{"compound": "PbSnS2", "space_group": "P21/c", "system": "temperature: 600, bands: hse06, carriers: electrons, doping: 19", "method": "r2SCAN's bands fitted to HSE06's (with spin-orbit coupling)", "band-gap energy of the bands employed, from HSE06 with spin-orbit coupling (SOC) [eV]": 1.31}
{"compound": "Mg2HgZn2Se5", "space_group": "Cmc21", "system": "temperature: 600, bands: hse06, carriers: holes, doping: 19", "method": "r2SCAN's bands fitted to HSE06's (with spin-orbit coupling)", "band-gap energy of the bands employed, from HSE06 with spin-orbit coupling (SOC) [eV]": 2.09}
{"compound": "Ag2PdO3", "space_group": "R32", "system": "temperature: 900, bands: hse06, carriers: electrons, doping: 19", "method": "r2SCAN's bands fitted to HSE06's (with spin-orbit coupling)", "band-gap energy of the bands employed, from HSE06 with spin-orbit coupling (SOC) [eV]": 1.28}
{"compound": "Cs2NaPt3RhTe6", "space_group": "R-3m", "system": "temperature: 300, bands: hse06, carriers: holes, doping: 19", "method": "r2SCAN's bands fitted to HSE06's (with spin-orbit coupling)", "band-gap energy of the bands employed, from HSE06 with spin-orbit coupling (SOC) [eV]": 1.02}
{"compound": "HfSnO3", "space_group": "R-3", "method": "r2SCAN's bands fitted to HSE06's (with spin-orbit coupling)", "band-gap energy of the bands employed, from HSE06 with spin-orbit coupling (SOC) [eV]": 2.90}
{"compound": "tetradymite-type Bi2Te2Se", "space_group": "R-3m", "system": "temperature: 600, bands: hse06, carriers: holes, doping: 19", "method": "r2SCAN's bands fitted to HSE06's (with spin-orbit coupling)", "band-gap energy of the bands employed, from HSE06 with spin-orbit coupling (SOC) [eV]": 0.27}
{"compound": "ScSiTe3", "space_group": "R-3", "system": "temperature: 900, bands: hse06, carriers: electrons, doping: 19", "method": "r2SCAN's bands fitted to HSE06's (with spin-orbit coupling)", "band-gap energy of the bands employed, from HSE06 with spin-orbit coupling (SOC) [eV]": 1.05}
{"compound": "Cd2AsP", "space_group": "P21/c", "system": "temperature: 900, bands: hse06, carriers: electrons, doping: 19", "method": "r2SCAN's bands fitted to HSE06's (with spin-orbit coupling)", "band-gap energy of the bands employed, from HSE06 with spin-orbit coupling (SOC) [eV]": 0.89}
{"compound": "CdSbAs", "space_group": "I212121", "system": "temperature: 600, bands: hse06, carriers: electrons, doping: 19", "method": "r2SCAN's bands fitted to HSE06's (with spin-orbit coupling)", "band-gap energy of the bands employed, from HSE06 with spin-orbit coupling (SOC) [eV]": 0.47}
{"compound": "Sr4Se3S", "space_group": "R-3m", "method": "r2SCAN's bands fitted to HSE06's (with spin-orbit coupling)", "band-gap energy of the bands employed, from HSE06 with spin-orbit coupling (SOC) [eV]": 2.96}
{"compound": "CaZnSbBr", "space_group": "P-3m1", "system": "temperature: 900, bands: hse06, carriers: electrons, doping: 19", "method": "r2SCAN's bands fitted to HSE06's (with spin-orbit coupling)", "band-gap energy of the bands employed, from HSE06 with spin-orbit coupling (SOC) [eV]": 0.83}
{"compound": "MgCd3Te8", "space_group": "R-3", "system": "temperature: 900, bands: hse06, carriers: electrons, doping: 19", "method": "r2SCAN's bands fitted to HSE06's (with spin-orbit coupling)", "band-gap energy of the bands employed, from HSE06 with spin-orbit coupling (SOC) [eV]": 1.09}
{"compound": "Sb2Se2S", "space_group": "Pnma", "system": "temperature: 900, bands: hse06, carriers: electrons, doping: 19", "method": "r2SCAN's bands fitted to HSE06's (with spin-orbit coupling)", "band-gap energy of the bands employed, from HSE06 with spin-orbit coupling (SOC) [eV]": 1.49}